Task: estimate the r2SCAN+rVV10 result for hexagonal BaBi$_4$In$_6$ (space group P$\bar{6}$m2) (remark: elastically unstable).
Answer: D$_{calc}$ 7.78 g/cc

Task: estimate the r2SCAN+rVV10 shifted to the HSE06 gap result for Cs2CuNbS4 (space group Fddd).
Answer: refractive index n (λ → ∞) 2.15, high-frequency relative permittivity 4.61, index of refraction at 589 nm 2.27, long-wavelength Δn 0.212, double refraction for 589 nm light 0.266 and Abbe coefficient 12